Simulation summary

## CsFe3(SeO3)2F6 (P-3m1), at 300 K
r2SCAN+U results
phonon thermal conductivity: 2.2 W m⁻¹ K⁻¹
phonon thermal conductivity of the isotopically pure crystal: 2.2 W m⁻¹ K⁻¹
polycrystalline lattice thermal conductivity (100 nm grain size): 1.9 W m⁻¹ K⁻¹
lattice contribution to the thermal diffusivity: 1.0 mm²/s
heat capacity at constant volume (Cv): 2.17 MJ/(m³ K)
Cv-weighted anharmonic phonon linewidth as % of frequency: 3.9

## orthorhombic ordered MgSe0.8S0.2 (Immm, no. 71), T/K = 300
r²SCAN results
lattice contribution to the thermal conductivity parallel to a: 6.4 W m⁻¹ K⁻¹
κph ∥ b: 5.6 W m⁻¹ K⁻¹
lattice thermal conductivity κl in the c direction: 5.1 W m⁻¹ K⁻¹

## hexagonal Ba3MnO9Ti2 (P63mc, no. 186), T/K = 600
r2SCAN+U results
phonon thermal conductivity: 2.7 W m⁻¹ K⁻¹
phonon thermal conductivity of the isotopically pure crystal: 2.7 W m⁻¹ K⁻¹
polycrystalline lattice thermal conductivity (100 nm grain size): 2.3 W m⁻¹ K⁻¹
lattice contribution to the thermal diffusivity: 0.92 mm²/s
heat capacity at constant volume (Cv): 2.98 MJ/(m³ K)
Cv-weighted anharmonic phonon linewidth as % of frequency: 4.5

## CaNi(CO3)2 (R-3), at 600 K
r2SCAN+U results
phonon thermal conductivity: 3.4 W m⁻¹ K⁻¹
phonon thermal conductivity of the isotopically pure crystal: 3.4 W m⁻¹ K⁻¹
polycrystalline lattice thermal conductivity (100 nm grain size): 2.9 W m⁻¹ K⁻¹
lattice contribution to the thermal diffusivity: 1.1 mm²/s
heat capacity at constant volume (Cv): 3.25 MJ/(m³ K)
Cv-weighted anharmonic phonon linewidth as % of frequency: 3.8

## rhombohedral tristrontium tungstate (Sr3WO6) (R-3, no. 148), T/K = 600
r²SCAN results
lattice contribution to the thermal conductivity parallel to a: 2.9 W m⁻¹ K⁻¹
κph ∥ b: 2.9 W m⁻¹ K⁻¹
lattice thermal conductivity κl in the c direction: 2.5 W m⁻¹ K⁻¹

## monoclinic La2O6RhSc (P21/c, no. 14), T/K = 300
r²SCAN results
lattice contribution to the thermal conductivity parallel to a: 5.0 W m⁻¹ K⁻¹
κph ∥ b: 4.5 W m⁻¹ K⁻¹
lattice thermal conductivity κl in the c direction: 5.0 W m⁻¹ K⁻¹

## orthorhombic CoF8Ni3 (C222, no. 21), T/K = 300
r2SCAN+U results
lattice contribution to the thermal conductivity parallel to a: 6.2 W m⁻¹ K⁻¹
κph ∥ b: 7.0 W m⁻¹ K⁻¹
lattice thermal conductivity κl in the c direction: 5.8 W m⁻¹ K⁻¹

## GaTiSbO6 (P42nm), at 600 K
r²SCAN results
phonon thermal conductivity: 6.4 W m⁻¹ K⁻¹
phonon thermal conductivity of the isotopically pure crystal: 6.4 W m⁻¹ K⁻¹
polycrystalline lattice thermal conductivity (100 nm grain size): 4.9 W m⁻¹ K⁻¹
lattice contribution to the thermal diffusivity: 1.8 mm²/s
heat capacity at constant volume (Cv): 3.55 MJ/(m³ K)
Cv-weighted anharmonic phonon linewidth as % of frequency: 4.0

## double perovskite calcium orthotellurate, T/K = 600
r²SCAN results
phonon thermal conductivity: 1.9 W m⁻¹ K⁻¹
phonon thermal conductivity of the isotopically pure crystal: 1.9 W m⁻¹ K⁻¹
polycrystalline lattice thermal conductivity (100 nm grain size): 1.7 W m⁻¹ K⁻¹
lattice contribution to the thermal diffusivity: 0.64 mm²/s
heat capacity at constant volume (Cv): 2.97 MJ/(m³ K)
Cv-weighted anharmonic phonon linewidth as % of frequency: 6.7

## CaFe2O4 (Cmcm), at 300 K
r2SCAN+U results
lattice contribution to the thermal conductivity parallel to a: 7.2 W m⁻¹ K⁻¹
κph ∥ b: 5.9 W m⁻¹ K⁻¹
lattice thermal conductivity κl in the c direction: 6.0 W m⁻¹ K⁻¹

## rhombohedral B2CrGaO6 (R-3, no. 148), T/K = 300
r2SCAN+U results
phonon thermal conductivity: 24 W m⁻¹ K⁻¹
phonon thermal conductivity of the isotopically pure crystal: 24 W m⁻¹ K⁻¹
polycrystalline lattice thermal conductivity (100 nm grain size): 13 W m⁻¹ K⁻¹
lattice contribution to the thermal diffusivity: 8.3 mm²/s
heat capacity at constant volume (Cv): 2.87 MJ/(m³ K)
Cv-weighted anharmonic phonon linewidth as % of frequency: 0.79

## trigonal Ho2O2Se (P-3m1, no. 164), T/K = 600
r²SCAN results
phonon thermal conductivity: 7.1 W m⁻¹ K⁻¹
phonon thermal conductivity of the isotopically pure crystal: 7.2 W m⁻¹ K⁻¹
polycrystalline lattice thermal conductivity (100 nm grain size): 5.3 W m⁻¹ K⁻¹
lattice contribution to the thermal diffusivity: 3.0 mm²/s
heat capacity at constant volume (Cv): 2.35 MJ/(m³ K)
Cv-weighted anharmonic phonon linewidth as % of frequency: 2.4

## FeTi4(PO4)6 (P-1), at 300 K
r2SCAN+U results
lattice contribution to the thermal conductivity parallel to a: 2.1 W m⁻¹ K⁻¹
κph ∥ b: 2.1 W m⁻¹ K⁻¹
lattice thermal conductivity κl in the c direction: 2.0 W m⁻¹ K⁻¹

## Ba2CaIrO6 (Fm-3m), at 300 K
r²SCAN results
phonon thermal conductivity: 3.0 W m⁻¹ K⁻¹
phonon thermal conductivity of the isotopically pure crystal: 3.0 W m⁻¹ K⁻¹
polycrystalline lattice thermal conductivity (100 nm grain size): 2.6 W m⁻¹ K⁻¹
lattice contribution to the thermal diffusivity: 1.3 mm²/s
heat capacity at constant volume (Cv): 2.31 MJ/(m³ K)
Cv-weighted anharmonic phonon linewidth as % of frequency: 2.7

## orthorhombic As4Cd2Sn (Pnma, no. 62), T/K = 600
r2SCAN+rVV10 results
lattice contribution to the thermal conductivity parallel to a: 0.99 W m⁻¹ K⁻¹
κph ∥ b: 1.5 W m⁻¹ K⁻¹
lattice thermal conductivity κl in the c direction: 1.3 W m⁻¹ K⁻¹

## C14 TaCo2 (P63/mmc), at 300 K
r²SCAN results
remark: metallic, and in good metals electrons carry most of the heat; the lattice part leaves out scattering by electrons, so may be too high
lattice contribution to the thermal conductivity parallel to a: 8.0 W m⁻¹ K⁻¹
κph ∥ b: 8.0 W m⁻¹ K⁻¹
lattice thermal conductivity κl in the c direction: 8.3 W m⁻¹ K⁻¹